Calculated properties

Calculations on Ta(110) on TaN(001) (rock salt structure) with r2SCAN+rVV10 yield a separation between the metal and substrate slabs of 2.25 Å.